First-principles data

| Crystal | Symmetry | Method | Result |
|---|---|---|---|
| Cs4PbCl6 | R-3c | r2SCAN+rVV10 | electron DOS mass mde 1.0 mₑ; electron effective density of states (Nc) at 300 K 2.6e+19 per cm³; E_CB2 − E_CB1 0.26 eV; effective mass of holes 9.7 mₑ; hole DOS effective mass 12 mₑ; effective valence band density of states (300 K) 1e+21 per cm³ |
| Fm-3m NaF (100)/P63/mmc ScAl3C3 (10-10) | - | r2SCAN+rVV10 with HSE06 band edges | VBO (film − the substrate) -5.80 eV; CBO (film − the substrate) 2.30 eV |